Calculated properties

Compound & Symmetry & Case & Theory & Remark & Result \\
\hline
cubic Sr$_2$P$_7$Br & P2$_1$3 & - & r²SCAN & - & P 3p PDOS per atom integrated over occupied states 3.6; Br 4p PDOS per atom integrated over occupied states 5.7; centre of gravity of the occupied Br 4p states with respect to the top of the valence band -2.45 eV \\
Ca8AsP3I4 & R-3m & C on P's site & HSE & - & transition level ε(+/0) measured from the VBM 0.42 eV; transition level ε(+/0) measured down from the CBM 1.85 eV; transition level ε(0/-) measured from the VBM 1.14 eV; transition level ε(0/-) measured down from the CBM 1.13 eV \\
WCo6 & I4/mmm & - & GGA-PBEsol & doubtful & density of states within about 0.2 eV of the Fermi energy 1.161 states/eV per atom \\
β-HfNBr & R-3m & at 600 K & r²SCAN+rVV10 & - & median mean free path Λ of thermal energy carriers 18 nm; median speed of heat-carrying phonons 2.4 km/s; median relaxation time τ of the heat carriers 6.8 ps \\
orthorhombic GdBiCr$_2$O$_8$ & Imm2 & - & r²SCAN+U & - & magnitude of the Gd spin magnetic moment with spin-orbit coupling 6.85 μB; magnitude of the Cr spin magnetic moment with spin-orbit coupling 0.79 μB; net spin magnetic moment including spin–orbit interaction 4.99 μB per formula unit \\
rhombohedral Nb$_2$CS$_2$ & R-3m & - & r²SCAN+rVV10 & - & Δa/a$_0$ in percent at a ΔV/V$_0$ of 1% 0.09; percentage lattice strain Δc/c at 1% volume dilatation 0.82 \\
orthorhombic Ta$_3$MoGeP$_3$ & Amm2 & - & PET-OMAD-S (machine-learned potential) & - & bulk modulus B 193 GPa \\
BaSrCa2Cu & P4/mmm & - & r²SCAN & - & shear modulus G 11.9 GPa; Young's modulus E 29.4 GPa; Poisson's ratio σ 0.23; ρ 2.87 g cm⁻³; bulk modulus of elasticity 18.4 GPa; universal anisotropy 0.06 \\